First-principles data

Calculations on Rb2KHgF6 (space group P-1) with r2SCAN shifted to the HSE06 gap yield a refractive index at long wavelengths of 1.57, an electronic permittivity of 2.47, a refractive index at 589 nm of 1.58, a birefringence at long wavelengths of 0.161, a birefringence at 589 nm of 0.197 and an onset of direct absorption at 1 per μm of 1.72 eV. With linear response in r2SCAN, we obtain for tetragonal AgCu$_{2}$Pd$_{4}$H$_{3}$ (space group I4mm) (spin-orbit: if heavy) an electron-phonon coupling λ of 0.43. Calculations on monoclinic Ag$_{6}$Pd$_{2}$Cr (space group C2/m) with GGA-PBEsol yield a volume of 16 Å³/atom. Calculations on monoclinic SnHgGeO$_{5}$ (space group C2/c) with r²SCAN yield a field gradient Vzz (Sn) of -6.93 ×10²¹ V/m², a field gradient's asymmetry (Sn) of 0.47, a field gradient Vzz (Ge) of 3.35 ×10²¹ V/m², a field gradient's asymmetry (Ge) of 0.66, a quadrupole coupling size (Ge) of 15.9 MHz and a highest NQR line (Ge) of 2.55 MHz.